Calculated properties

GaLiO8W2 (P2/c), point defect H(i), in the growth that favours it most | r2SCAN with HSE06 band edges (remark: further charges may be stable) | formation energy (EF = Eg/2): -0.37 eV
LaNi2(111)/BeO(10-10) contact | r2SCAN+rVV10 with HSE06 band edges (remark: this method failed a lab check: a barrier's change between two metals on one substrate) | Schottky barrier to the conduction band: 4.89 eV | Schottky barrier to the valence band: 4.71 eV
AsGeRh2 (P21/m) | r2SCAN | As quadrupolar coupling magnitude: 78.1 MHz | highest As NQR frequency: 44.3 MHz
CoPdTe4 (P2/m) | r2SCAN+rVV10 | minimum Co–Te interatomic distance: 2.53 Å | minimum Pd–Te interatomic distance: 2.68 Å